| compound | space group | theory | result |
|---|---|---|---|
| CuAuMnGeSe$_4$ | I$\bar{4}$ | PET-OMat-S (machine-learned potential) | unit cell volume (16 atoms) 387.8 Å³ |
| ordered Al$_{0.5}$Ga$_{0.5}$B$_2$ | Fddd | r²SCAN | unit cell volume (96 atoms) 856.8 Å³; volume per atom 8.925 Å³ |
| ZrHfGe$_2$Si$_2$ | C2 | optB88-vdW | unit cell volume 212.5 Å³; number of formula units Z 2 |
| BaB$_2$C$_{16}$ | Cmmm | r²SCAN | unit cell volume 524.8 Å³; number of atoms in the cell 38 |
| intermetallic Ti$_4$AuAg | P4/mmm | r²SCAN | unit cell volume 102.2 Å³; number of formula units Z 1 |
| ordered GeS$_{0.5}$Se$_{0.5}$ | Pmn2$_1$ | DFT-LDA | unit cell volume 166.3 Å³; number of atoms in the cell 8; volume per atom 20.78 Å³ |
| chalcopyrite cadmium tin diphosphide | - | r²SCAN | unit cell volume 408.2 Å³; number of formula units Z 4 |
| AlB$_4$N$_5$ | I$\bar{4}$ | TM | unit cell volume (20 atoms) 133.6 Å³ |